We ran r2SCAN meta-GGA on the (110) surface of Al2GeO4F2 (Pnma) (ending in half a plane of O over Al, O, O, GeF2, AlO, AlO, GeF2, O, O, Al and 2 O) and found that its outer atoms move out from slab middle (O) is -0.13 Å. When Mn substituting for Co in Sc3Co2Ga (P4/mmm) (1 in 8) is calculated with PBEsol+DMFT, the largest lasting moment of a d shell in the paramagnet is 0.740 μB and the largest instantaneous moment of a d shell is 1.942 μB. When kesterite Ag2ZnSiSe4 is calculated with r2SCAN meta-GGA, the elastic constant (C11) is 77.4 GPa, the elastic constant (C12) is 50.8 GPa, the elastic constant (C13) is 50.4 GPa, the elastic constant (C33) is 66.2 GPa, the elastic constant (C44) is 17.4 GPa and the elastic constant (C66) is 24.8 GPa. We ran HSEsol on SiGe4C (P3m1) and found that its density of states within about 0.2 eV of the Fermi level is 0.056 states/eV per atom, its shear modulus (Hill average) is 63.93 GPa, its Young's modulus (Hill average) is 157.9 GPa, its elastic constant C11 is 177.3 GPa, its elastic constant C12 is 59.70 GPa and its elastic constant C13 is 45.96 GPa. We ran r2SCAN meta-GGA on Mg7Al22O40 (Cm) and found that its electron effective mass is 0.60 electron masses. We ran r2SCAN+rVV10 on the Mg (0001)/Fe (111) interface and found that its work of separation is 2.55 J/m², its shortest distance across is 2.58 Å and its contact potential is 0.01 eV. We ran r2SCAN+rVV10 on ZnBeTe2 (Pmn21) (at 600 K) and found that its frequency below which heat is carried in 100 nm grains (50%) is 64 cm-1 and its frequency below which heat is carried in 100 nm grains (90%) is 112 cm-1. We ran r2SCAN+rVV10 on Mn1 S6 Sb2 Tl2 (C2/m) and found that its band centre from the Fermi level (filled shells, Sb 5s) is -8.80 eV, its electrons per atom (filled shells, Sb 5p) is 2.3, its electrons per atom (filled shells, S 3p) is 4.6 and its band centre from the Fermi level (filled shells, S 3p) is -3.23 eV. We ran HISS on Ag1 Co3 Ta1 Ti1 (R3m) and found that its calculated band gap is 0.00 eV. We ran r2SCAN meta-GGA on Ba1 Ga1 Pt1 (P213) and found that its electrons per atom (filled shells, Ga 4p) is 2.4 and its band centre from the Fermi level (filled shells, Ga 4p) is -2.46 eV. When Ge1 Os2 Si2 (Pbcn) is calculated with r2SCAN meta-GGA, the shear modulus is 132 GPa and the Young's modulus is 332 GPa. When Ca1 O5 Ti2 (Cmcm) is calculated with r2SCAN meta-GGA, the volume is 12.6 Å³ per atom. When Sb substituting for Sn in TlSn2Br5 (Fmmm) (1 in 8) is calculated with GGA-PBEsol (remark: doubtful), the substitution energy is 1.68 eV. When In2 Pd5 Ti1 (I4/mmm) is calculated with r2SCAN meta-GGA, the unscreened plasma energy of free electrons is 3.44 eV, the least unscreened plasma energy over polarisations is 2.97 eV, the lowest plasmon is 10.51 eV, the sunlight absorbed by an opaque piece is 38 %, the daylight through a 10 nm film is 10 % and the width of hyperbolic range is 0.00 eV. We ran SCAN+rVV10 on Bi1 Sc5 Se4 (Immm) and found that its density of states within about 0.2 eV of the Fermi level is 0.554 states/eV per atom. When isokite (CaMg(PO4)F) (for T = 300 K) is calculated with r2SCAN meta-GGA, the lattice thermal conductivity within one 100 nm grain (a) is 2.0 W/(m K), the lattice thermal conductivity within one 100 nm grain (b) is 2.1 W/(m K) and the lattice thermal conductivity within one 100 nm grain (c) is 1.9 W/(m K). When Mg1 O6 Pd3 (Cmmm) (temperature: 300) is calculated with Boltzmann equation in PET-MAD, on a structure that the potential relaxed and DFT didn't, the mean lattice thermal conductivity at 300 K by the Boltzmann equation in a learned potential is 18.31 W/(m K), the lattice thermal conductivity in its best direction at 300 K by the Boltzmann equation in a learned potential is 23.28 W/(m K), the lattice thermal conductivity in its worst direction at 300 K by the Boltzmann equation in a learned potential is 12.90 W/(m K), the ratio of the best direction's lattice thermal conductivity to the worst's at 300 K by the Boltzmann equation in a learned potential is 1.80, the mean lattice thermal conductivity with one isotope of each element at 300 K by the Boltzmann equation in a learned potential is 18.86 W/(m K) and the mean width of the phonons, as a share of their frequency, at 300 K by the Boltzmann equation in a learned potential is 1.87 %. We ran r2SCAN meta-GGA on Cu1 Ni1 Pd1 Ti1 (I-4m2) and found that its nearest neighbours (Ni–Cu) is 2.63 Å, its nearest neighbours (Ti–Ni) is 2.63 Å and its nearest neighbours (Ti–Pd) is 2.63 Å. When O1 Ti3 (R-3c) is calculated with PET-MAD-S 1.6 (machine-learned potential), the lowest optical phonon at the zone centre (negative if imaginary) is 118.2 cm⁻¹. We ran r2SCAN+rVV10 on glassy SiO2-P2O5-SrO (molar ratio 77.1:11.7:11.2) (remark: a learned potential made the glass; the cells have voids) and found that its density is 2.54 g/cm³. When holes in As6 Ba2 O11 (P1) is calculated with HSE06+SOC, the Seebeck coefficient at 600 K (doping 1e+18 per cm³) is 726 μV/K, the Seebeck coefficient at 600 K (doping 1e+19 per cm³) is 527 μV/K, the Seebeck coefficient at 600 K (doping 1e+20 per cm³) is 329 μV/K and the Seebeck coefficient at 600 K (doping 1e+21 per cm³) is 128 μV/K. When a Cl interstitial defect in Cu1 La5 Ni4 O20 Sr5 (P1) is calculated with r2SCAN meta-GGA, the change of the cell's net moment with one Cl atom added is 1 μB. We ran HSE06+SOC on holes in ordered In1.5Ga0.5F3 (Fmmm) and found that its highest power factor over relaxation time (300 K) is 12 ×10¹⁰ W/(m K² s), its highest power factor over relaxation time (600 K) is 26 ×10¹⁰ W/(m K² s) and its highest power factor over relaxation time (900 K) is 41 ×10¹⁰ W/(m K² s). We ran r2SCAN+U on Bi1 Cd1 Fe1 O6 Sr1 (P21) (gap: HSE06, wavelength: 589, thickness: 500) and found that its calculated Kane energy of the transition across the least direct gap is 0.00 eV.